Q: What does r²SCAN give for Mg4In4Sn5 in I4/m?
A: The absolute value of eQV_zz/h at the indium nucleus is 33.0 MHz and the In NQR frequency ν_NQR (highest line) is 5.50 MHz.

Task: estimate the HSE result for rhombohedral TiV₂MoO₆ in No. 146.
Answer: calculated band gap Eg 1.60 eV

Task: estimate the r²SCAN result for monoclinic ScNbO₄ in No. 12.
Answer: formation enthalpy -3.34 eV atom⁻¹

Task: estimate the r²SCAN result for monoclinic Rb₂KYF₆.
Answer: frequency of the highest polar LO mode 461 1/cm

Q: What does r2SCAN with spin–orbit coupling give for p-type carriers in orthorhombic Cu₂SnSeS₂ in No. 36 (remark: The undoped crystal's own electrons and holes change the coefficient by 10 μV/K or more up to 10¹⁹ per cm³ at 300 K, up to 10²⁰ at 600 K and up to 10²⁰ at 900 K, and the second set's often at heavier doping and lower temperature too. Those values, of which some even have their sign reversed, hang on the gap, and on giving electrons and holes the same relaxation time. r2SCAN usually makes a gap too narrow. HSE06 gives these bands a gap of 0.60 eV)?
A: The thermopower at 600 K for a doping level of 1e+18 cm⁻³ is -53 μV/K, the thermopower at 600 K for a doping level of 1e+19 cm⁻³ is -11 μV/K, the thermopower at 600 K for a doping level of 1e+20 cm⁻³ is 202 μV/K and the thermopower at 600 K for a doping level of 1e+21 cm⁻³ is 120 μV/K.

Task: estimate the GGA-PBEsol result for L21 TaNi₂Ga (fixed HfNi₂Ga cell).
Answer: minimum optical phonon frequency ω_min at the Γ point (imaginary modes negative) 122.6 1/cm

Q: What does r2SCAN+rVV10 give for monoclinic PbGaO₂Cl in No. 11?
A: The distance to the convex hull is 125 meV/atom, the cohesion energy is 4.30 eV atom⁻¹, the ρ is 6.22 g/cm³ and the formation energy per atom including spin-orbit coupling is -1.612 eV atom⁻¹.

Q: What does r2SCAN with spin–orbit coupling give for monoclinic ordered Hg₀.₂Cd₀.₈O in No. 12 (remark: The undoped crystal's own electrons and holes change the coefficient by 10 μV/K or more up to 10²¹ per cm³ at 300 K, up to 10²¹ at 600 K and up to 10²¹ at 900 K, and the second set's often at heavier doping and lower temperature too. Those values hang on the overlap, and on giving electrons and holes the same relaxation time. r2SCAN can close a real gap)?
A: The thermopower S (undoped, best-conducting direction, 300 K) is 45 μV/K, the thermopower S (undoped, best-conducting direction, 600 K) is 37 μV/K, the thermopower S (undoped, best-conducting direction, 900 K) is 23 μV/K, the zero-doping Seebeck coefficient at 300 K in the second most conductive principal direction is 32 μV/K, the zero-doping Seebeck coefficient at 600 K in the second most conductive principal direction is 29 μV/K and the zero-doping Seebeck coefficient at 900 K in the second most conductive principal direction is 18 μV/K.

Task: estimate the HSE06 with spin–orbit coupling result for holes in Ga2AlSb3 in I-4m2.
Answer: maximum power factor per unit relaxation time (PF/τ) at 300 K 4.6 ×10¹⁰ W/(m K² s), maximum power factor per unit relaxation time (PF/τ) at 600 K 16 ×10¹⁰ W/(m K² s) and maximum power factor per unit relaxation time (PF/τ) at 900 K 32 ×10¹⁰ W/(m K² s)

Task: estimate the HSE result for scheelite-type KTcO₄(001) (film 9.4 angstroms in thickness).
Answer: calculated Eg (direct) 4.836 eV

Q: What does HSE give for O on N's site next to Si on B's site in BN in F-43m?
A: The metastable (2+/+) charge transition level above the VBM is 4.28 eV, the metastable (2+/+) charge transition level below the CBM is 1.52 eV, the metastable (+/0) charge transition level above the VBM is 3.60 eV and the metastable (+/0) charge transition level below the CBM is 2.20 eV.

Q: What does r²SCAN give for monoclinic Na₃WN₃ in No. 9?
A: The valence-band separation Ev1 − Ev2 is 0.00 eV.

Task: estimate the r²SCAN result for Ag2Ga3 in Fdd2.
Answer: CIELAB lightness 90, CIE a* -1, b* value 1 and chroma C* 1

Task: estimate the r²SCAN result for Co₅₅Fe₂₅Ti₁₀B₁₀ glass (at.%) (remark: a learned potential made the glass; this method failed its lab check).
Answer: phonon contribution to the thermal conductivity at 300 K 0.95 W m⁻¹ K⁻¹

Q: What does r2SCAN+rVV10 give for monoclinic C₁₀H₁₄ in No. 14?
A: The electron effective mass for density of states calculations is 2.5 mₑ, the effective density of states at the conduction band edge at 300 K is 1e+20 per cm³, the energy offset of the second conduction band from the first is 0.36 eV, the mh* is 2.7 mₑ, the hole density-of-states effective mass is 2.8 mₑ and the effective density of states in the valence band at 300 K is 1.2e+20 per cm³.

Q: What does SCAN give for trigonal ordered In₀.₅Al₂.₅P₂Bi in No. 156?
A: The calculated band gap Eg is 0.00 eV.

Task: estimate the r2SCAN+U result for tetragonal NiPtO₄ in No. 91.
Answer: compression modulus 112 GPa

Q: What does r2SCAN+U give for monoclinic NiCo(TeO₃)₂ in No. 5?
A: The Te–O nearest-neighbor distance is 1.88 Å, the Co–O nearest-neighbor distance is 1.97 Å and the Ni–O nearest-neighbor distance is 2.02 Å.

Task: estimate the r²SCAN result for AgZr3S6 in R-3.
Answer: calculated band gap Eg 0.00 eV

Task: estimate the r2SCAN+U result for Mg14AlCrO16 in Pmmm.
Answer: average partial charge on magnesium by Bader partitioning 1.74 e, average partial charge on aluminum by Bader partitioning 2.57 e, average partial charge on chromium by Bader partitioning 0.91 e and average partial charge on oxygen by Bader partitioning -1.74 e

Q: What does r2SCAN with HSE06 band edges give for the triiron silicide–silicon(111) interface, with segregated Ti (remark: this method failed its lab check)?
A: The barrier height ΦBn is 0.48 eV and the barrier height ΦBp is 0.64 eV.

Task: estimate the GGA-PBEsol result for hexagonal Ti₄InN₂S in No. 187 (biaxial ε∥ = +1.2%, (11-20) plane).
Answer: mean atomic volume 13.1 A^3/atom

Task: estimate the evGW0 result for monoclinic YGa₃N₄ in No. 8.
Answer: calculated band gap Eg 2.70 eV

Q: What does r2SCAN+rVV10 give for monoclinic Cs₂ZnBiH in No. 11?
A: The distance to the convex hull is 29 meV/atom, the cohesion energy is 2.02 eV atom⁻¹, the ρ is 4.98 g/cm³ and the formation energy per atom including spin-orbit coupling is -0.386 eV atom⁻¹.

Q: What does r2SCAN+SOC give for zinc incorporated on the indium sublattice (4-fold site) in trigonal In₂CuAu₃Sn₃ in No. 156 (substituted fraction x = 1/8)?
A: The electronic DOS in a window of about ±0.4 eV centered on the Fermi energy is 0.337 states/eV per atom.

Q: What does r²SCAN give for zinc incorporated on the gallium sublattice in monoclinic Sc₂Ag₃Ga₂ in No. 12 (substituted fraction x = 1/8)?
A: The electronic DOS in a window of about ±0.4 eV centered on the Fermi energy is 0.524 states/eV per atom.

Task: estimate the r²SCAN result for orthorhombic Ti₃Nb₃Ge₄ in No. 38.
Answer: bare intraband plasma frequency ħω_p 2.83 eV, minimum principal-axis bare plasma energy ħω_p,min 2.68 eV, lowest plasmon energy ħω_pl 19.17 eV, solar energy absorption of an opaque layer 45 %, VLT (10 nm film) 24 % and width of the hyperbolic frequency range 0.00 eV

Task: estimate the r²SCAN result for Y4Al3Sn in Pmm2.
Answer: d(log moment)/d(log volume) -0.26 and K 66.6 GPa

Q: What does PET-OMat-S (machine-learned potential) give for tetragonal In₂NiCu in No. 123 (remark: without LO-TO splitting)?
A: The maximum zone-center phonon frequency (no LO-TO splitting) is 162 1/cm.

Task: estimate the r2SCAN+rVV10 result for monoclinic In₂Te₂Se in No. 9.
Answer: distance to the convex hull 11 meV/atom, cohesion energy 3.09 eV atom⁻¹, ρ 5.52 g/cm³ and formation energy per atom including spin-orbit coupling -0.490 eV atom⁻¹

Q: What does r²SCAN give for TaNiRuPd in Pmmm?
A: The DOS at EF with SOC is 0.53 per eV per atom.

Q: What does r²SCAN give for triclinic CaAl₂Si₆O₁₆ in No. 1 (remark: signs depend on the cell's orientation)?
A: The electro-optic coefficient r53 is -0.09 pm/V, the electro-optic coefficient r21 is -0.06 pm/V, the electro-optic coefficient r42 is 0.05 pm/V, the electro-optic coefficient r11 is 0.05 pm/V, the electro-optic coefficient r43 is -0.03 pm/V and the electro-optic coefficient r62 is -0.02 pm/V.